Calculated properties

Task: estimate the r2SCAN+U+rVV10 result for Bi2Ni2O5 (space group P2).
Answer: net moment per formula unit 0.00 μB

Q: What does r2SCAN0 give for BiSc7In8F48 (space group R-3)?
A: The total magnetic moment is 0.00 μB/formula unit.

Q: What does DFT-r2SCAN give for LiNi2Ga3 (space group P6/mmm)?
A: The total spin moment per formula unit is 0.00 μB.

Task: estimate the DFT-r2SCAN result for CaBe2Ge2-type NdNi2As2 (remark: 4f moments left out).
Answer: M_tot per f.u. 0.00 Bohr magnetons

Task: estimate the DFT-r2SCAN result for SrPd3Sb (space group P4mm).
Answer: magnetic moment 0.00 μB/formula unit

Q: What does DFT-PBE give for La2MnGa3 (space group P6_3/mmc) (remark: another spin order may be lower)?
A: The magnetic moment is 2.95 μB per formula unit.

Task: estimate the PBE+U result for Eu3AlP3 (space group Cmce) (remark: another spin order may be lower).
Answer: total spin moment 21.0 μB per formula unit

Task: estimate the DFT-r2SCAN result for Fe5Co2 (space group I4/mmm).
Answer: magnetic moment 17.17 μB per formula unit

Task: estimate the r2SCAN+rVV10 result for Zr2CSb2 (space group P-3m1).
Answer: total spin moment 0.00 μB/formula unit

Q: What does DFT-r2SCAN give for Ga6N5 (space group P3m1)?
A: The total magnetic moment is 0.00 μB/formula unit.

Q: What does PBE+U give for LiCo5O8 (space group Pmna)?
A: The total magnetic moment per formula unit is 0.00 μB.

Q: What does DFT-r2SCAN give for RaIrPtO6 (space group P312) (remark: another spin order may be lower)?
A: The M_tot per f.u. is 2.98 Bohr magnetons.

Q: What does DFT-r2SCAN give for Cu2ZnGa2S5 (space group C222_1)?
A: The net magnetic moment is 0.00 μB/formula unit.

Q: What does DFT-r2SCAN give for Ta3Au4 (space group P4/nmm)?
A: The magnetic moment is 0.00 μB/formula unit.

Task: estimate the DFT-PBEsol result for GdHfN2 (space group R-3m) (remark: other calculations of this phase find no net moment).
Answer: magnetic moment 6.86 μB/formula unit

Task: estimate the DFT-r2SCAN result for Ca5Mn11BeZnP12 (space group P1).
Answer: total magnetic moment 0.00 μB per formula unit

Task: estimate the DFT-r2SCAN result for ScMg5Ag4 (space group P4/mmm).
Answer: M_tot per f.u. 0.54 Bohr magnetons

Q: What does DFT-PBEsol give for Ba2LaRuO6 (space group R-3) (remark: other calculations of this phase find no net moment)?
A: The total magnetic moment is 3.0 μB per formula unit.

Task: estimate the DFT-PBEsol result for ScHf2S4 (space group Cmmm).
Answer: net magnetic moment 0.00 μB/formula unit

Q: What does DFT-r2SCAN give for Ta2Mn13Co8B6 (space group Fm-3m) (remark: the magnetic order is undecided)?
A: The total spin moment per formula unit is 2.78 μB.

Q: What does DFT-r2SCAN give for Ag2AlSn3Ge3 (space group Pmma)?
A: The magnetic moment is 0.00 μB per formula unit.

Task: estimate the r2SCAN+U result for LiNiFeV2O8 (space group P1).
Answer: magnetic moment per formula unit 0.00 μB

Q: What does WC give for TbY2Si6 (space group R-3m) (remark: not the ground state; doubtful: the run may have ended in a false, metastable or unconverged electronic or spin state)?
A: The magnetic moment is 0.00 μB per formula unit.

Task: estimate the DFT-r2SCAN result for ZrTaO4 (space group I4_1md).
Answer: net moment 0.00 μB/formula unit

Q: What does r2SCAN+D3(BJ) give for VHfZrNbO8 (space group I-4) (remark: another spin order may be lower)?
A: The net magnetic moment is 2.00 μB per formula unit.

Task: estimate the r2SCAN+rVV10 result for Cs2RbKCl4 (space group P4/mmm).
Answer: net moment per formula unit 0.00 μB

Q: What does SCAN give for L10 IrMn (space group P4/mmm)?
A: The net moment per formula unit is 0.00 μB.

Task: estimate the BEEF-vdW result for Pd5Ni (space group P4/mmm).
Answer: magnetic moment per formula unit 2.33 μB

Q: What does DFT-r2SCAN give for La2Cu9In3 (space group Pnnm)?
A: The net moment per formula unit is 0.00 μB.

Q: What does DFT-r2SCAN give for KAsSe2 (space group C2/c)?
A: The total magnetic moment is 0.00 μB per formula unit.

Task: estimate the DFT-r2SCAN result for BaScHfAsSe3 (space group Pnma).
Answer: magnetic moment 0.00 μB per formula unit

Task: estimate the DFT-PBE result for MnGe2 (space group I4/mcm) (remark: other calculations of this phase find no net moment).
Answer: total spin moment 1.55 μB per formula unit